## Zr4MoIr3 (I4/mmm)
r2SCAN meta-GGA results
bulk elastic modulus: 197 GPa

## tetragonal Tl$_{2}$PdCl$_{4}$ (#123)
r2SCAN+rVV10 results
bulk elastic modulus: 20 GPa

## triclinic C$_{17}$H$_{14}$CuN$_{5}$S (#2)
r2SCAN+rVV10 results
bulk elastic modulus: 14 GPa

## orthorhombic La$_{2}$Ga$_{3}$Ge (#25)
r2SCAN meta-GGA results
bulk elastic modulus: 75 GPa

## monoclinic Tl$_{2}$MoF$_{5}$ (#15)
r2SCAN+U results
bulk elastic modulus: 31 GPa

## rhombohedral NaZn$_{4}$AuSc$_{2}$O$_{8}$ (#166)
GGA-PBEsol results
bulk elastic modulus: 132 GPa

## tetragonal La$_{4}$Y$_{5}$ (#139)
r2SCAN meta-GGA results
bulk elastic modulus: 30 GPa

## monoclinic Cd$_{3}$TeS$_{2}$ (#9)
r2SCAN+rVV10 results
bulk elastic modulus: 55 GPa

## hexagonal Sc$_{9}$Ti$_{11}$Si$_{12}$ (#189)
r2SCAN meta-GGA results
bulk elastic modulus: 117 GPa

## olivine-type lithium magnesium phosphate
r2SCAN+rVV10 results
bulk elastic modulus: 101 GPa

## Cs3Sn2Br7 (I4/mmm)
r2SCAN+rVV10 results
bulk elastic modulus: 19 GPa

## orthorhombic BaMgF$_{4}$ (barium magnesium fluoride) (#36)
r2SCAN+D3, Reuss's bound, as under hydrostatic pressure results
bulk elastic modulus: 57 GPa
observed: bulk modulus 60.65 GPa (orthorhombic, 293 K, adiabatic, Hill average of measured single-crystal constants, ultrasonic pulse)